Calculations on Nd2BiO2 in I4/mmm with HSEsol yield a volume of the unit cell (Z = 2) of 219.3 Å³ and a volume per atom of 21.93 Å³.
Calculations on In2SSn in I-42d, no. 122 with HSE06 yield a unit cell volume (16 atoms) of 497.0 Å³.
With PET-OMAD-S (machine-learned potential), we obtain for Rb in Im-3m, no. 229 a cell volume V of 169.0 Å³ and a number of atoms in the cell of 2.
Calculations on Sc2S3 in C2/m with GAM yield a unit-cell volume (20 atoms) of 437.4 Å³.
Calculations on BaOS2Si in Ama2, no. 40 with r²SCAN+rVV10 yield a volume of the unit cell of 471.2 Å³, a number of formula units Z of 4 and a volume per atom of 23.56 Å³.
With PBE, we obtain for Zn5S4Te in R3m a unit cell volume (hexagonal axes) of 661.0 Å³ and a number of atoms in the cell of 30.
Calculations on Cu6MnO8 in Fm-3m, no. 225 with PBEsol yield a unit cell volume (Z = 4) of 574.2 Å³ and a volume per atom of 9.571 Å³.
With r²SCAN+rVV10, we obtain for CMgN2 in I-42d, no. 122 a unit cell volume (16 atoms) of 121.0 Å³.